When cubic In4SbS8 [F-43m, No. 216] is calculated with r2SCAN, the volume is 24 Å^3/atom. When hexagonal LaCuZn4 [P-6m2, No. 187] is calculated with r2SCAN, the shortest Cu–Zn distance is 2.60 angstrom, the d_NN(Zn–Zn) is 2.63 angstrom and the shortest La–Cu distance is 3.08 angstrom. When monoclinic Sc2TaC2 [C2/c, No. 15] is calculated with MACE-MPA-0 (machine-learned potential), the volume is 14 Å^3/atom. We ran HSE06 + SOC on electrons in orthorhombic GeAs2 (germanium diarsenide) [Pbam, No. 55] and found that its 900 K Seebeck coefficient when doped to 1e+18 carriers per cubic centimeter is -630 μV K⁻¹, its 900 K Seebeck coefficient when doped to 1e+19 carriers per cubic centimeter is -435 μV K⁻¹, its 900 K Seebeck coefficient when doped to 1e+20 carriers per cubic centimeter is -254 μV K⁻¹ and its 900 K Seebeck coefficient when doped to 1e+21 carriers per cubic centimeter is -115 μV K⁻¹. When monoclinic Li3Fe4CrO8 [C2/m, No. 12] is calculated with r²SCAN+U, the convex hull distance ΔE_hull is 27 meV per atom and the ρ is 4.70 g cm⁻³. We ran r2SCAN on the (01-11) face of trigonal CaTi2CN2 [P-3m1, No. 164] and found that its specific surface energy is 1.5 J m⁻². When trigonal Ga3AlAs2Sb2 [P3m1, No. 156] (-2% biaxial strain in the (11-20) plane) is calculated with optPBE-vdW, the energy relative to the unstrained structure is 7.456 meV per atom and the avg. in-plane stress (+ = tension) is -2.218 GPa. We ran r2SCAN on rhombohedral Ba3Rh6PtB2 [R-3m, No. 166] and found that its mean Bader basin volume V_Bader of Ba is 21.8 Å3, its mean Bader basin volume V_Bader of Rh is 18.0 Å3, its mean Bader basin volume V_Bader of Pt is 23.2 Å3 and its mean Bader basin volume V_Bader of B is 7.3 Å3. We ran r2SCAN on monoclinic Ba3Al2Ge2 [C2/m, No. 12] and found that its average imaginary part of the interband relative permittivity (800–2500 nm) is 14. We ran r²SCAN+U on rhombohedral Ba4Mn3ScO12 [R-3m, No. 166] (at 600 K) and found that its phonon thermal conductivity in the a direction inside one 100 nm grain is 1.7 W/(m K), its lattice thermal conductivity along the b axis within a single 100 nm grain is 1.7 W/(m K) and its intragranular κ_lat along the c axis (grain size 100 nm) is 2.1 W/(m K). We ran r²SCAN+rVV10 with HSE06 band edges on As on the S site (As_S) in rhombohedral PtS2 (platinum(IV) sulfide) [R-3m, No. 166] (remark: further charges may be stable) and found that its transition level ε(0/-1) measured from the VBM is 0.87 eV and its transition level ε(0/-1) measured down from the CBM is 1.20 eV. When orthorhombic K2Mn(SO4)F3 [Pbcn, No. 60] is calculated with r²SCAN+U shifted to the HSE06 gap, the static refractive index n(0) is 1.54, the electronic dielectric constant is 2.37, the refractive index at 589 nm is 1.56, the long-wavelength refractive-index anisotropy is 0.041, the Δn at 589 nm is 0.047 and the V_d is 43.